compound, space group, system, method, remark, result
RhMnTiHf (110), "P4mm, tetragonal", 6.5 Å thick film, PBEsol, -, DOS near E_F (about ±0.2 eV) 0.999 states/eV per atom; electron spin polarization in an energy window around E_F -45.34 %; largest local magnetic moment (spin contribution) 1.916 μ_B
CuCeO3, "R-3c, rhombohedral", -, PBEsol, -, DOS near E_F (about ±0.2 eV) 0.575 states/eV per atom
ordered MnSe0.5Te0.5, "Pmmn, orthorhombic", -, WC, not the ground state, DOS near E_F (about ±0.2 eV) 0.545 states/eV per atom; electron spin polarization in an energy window around E_F -12.10 %; largest local magnetic moment (spin contribution) 4.146 μ_B
ZrSc2CuO, "P4/mmm, tetragonal", -, r²SCAN, -, "DOS near E_F (about ±0.2 eV) 0.477 states/eV per atom; free-carrier plasma energy averaged over all directions 3.270 eV; basal-plane Drude plasma energy ħω_p 2.646 eV; bare c-axis plasma frequency ω_p,c 4.252 eV; direction-averaged resistivity scaling figure of merit (ρ_0λ) 18.34 10⁻¹⁶ Ω m²; resistivity–mean free path product in the basal plane 26.04 10⁻¹⁶ Ω m²"